Computed values

tetragonal GeS2 (P42/nmc, tetragonal) by HSE06+D3(BJ) → calculated energy band gap 2.5 eV; vs experiment: GeS2 (amorphous): optical gap = 3.07 eV (298 K, Tauc gap)
Hf3SnO2 (C2/m) by r²SCAN → calculated energy band gap 0.0 eV
monoclinic Ag2Mg2TeO6 (C2/m, monoclinic) by GW (G0W0 from r²SCAN) → calculated energy band gap 3.2 eV
LaCoB (P4/nmm) by r²SCAN+rVV10 → calculated energy band gap 0.0 eV
trigonal MgGeWO6 (P-31c, trigonal) by HSE06 → calculated energy band gap 3.9 eV
rhombohedral Ga3Al2As4Sb (R3m, rhombohedral) by HSE06 → calculated energy band gap 0.7 eV
Ag3Al5 (Cm) by optPBE-vdW → calculated energy band gap 0.0 eV
monoclinic KBa2ReO6 (P21/c, monoclinic) by HSE06 → calculated energy band gap 3.5 eV